InAl₂P₂Sb (P3m1, trigonal) by PBE -> unit cell volume 153.4 Å³, number of formula units Z 1
BaPdSbO₆ (P312, trigonal) by HSE06 -> unit cell volume (9 atoms) 138.5 Å³
Ga₄Al₂P₅Sb (Pm, monoclinic) by PET-MAD-S 1.6 (machine-learned potential) -> volume of the conventional unit cell (12 atoms) 259.9 Å³
TaCu₂Al (Fm-3m, cubic) by PET-OMat-S (machine-learned potential) -> unit-cell volume 226.8 Å³, number of atoms in the cell 16, volume per atom 14.18 Å³
Zn₄Be₃S₆Se (R3m, rhombohedral) by r2SCAN -> unit cell volume (hexagonal axes) 746.9 Å³, number of atoms in the cell 42, volume per atom 17.78 Å³
NpPd₂Ge₂ (I4/mmm, tetragonal) by BEEF-vdW -> volume of the conventional unit cell 190.9 Å³, number of atoms in the cell 10
Pt₂Ge₂TeS (P2₁, monoclinic) by LDA -> cell volume (12 atoms) 221.1 Å³, volume per atom 18.42 Å³
SC16 gallium(III) arsenide by GFN1-xTB (tight binding) -> cell volume 353.7 Å³, number of formula units Z 8
BeO (F-43m) by r2SCAN -> unit cell volume (8 atoms) 54.72 Å³
RbSbO2 (C2/c) by r2SCAN -> unit cell volume (16 atoms) 337.4 Å³
body-centered cubic barium metal by r2SCAN -> cell volume 129.6 Å³, number of atoms in the cell 2, volume per atom 64.81 Å³
Ta₂RuAlN₂ (P4/nmm, tetragonal) by HSE06 -> volume of the unit cell 150.0 Å³, number of formula units Z 2, volume per atom 12.50 Å³
InGa₂P₂Sb (Imm2, orthorhombic) by r2SCAN -> cell volume V 294.4 Å³, number of formula units Z 2, volume per atom 24.54 Å³
CdZnO₂ (Pmn2₁, orthorhombic) by PET-MAD-S 1.6 (machine-learned potential) -> volume of the unit cell 109.3 Å³, number of formula units Z 2, volume per atom 13.66 Å³
Ge₅Si₇ (P3m1, trigonal) by GFN1-xTB (tight binding) -> unit cell volume 274.6 Å³, number of atoms in the cell 12
wurtzite zinc telluride (P6₃mc, hexagonal) by PBE -> cell volume 117.1 Å³, number of formula units Z 2, volume per atom 29.28 Å³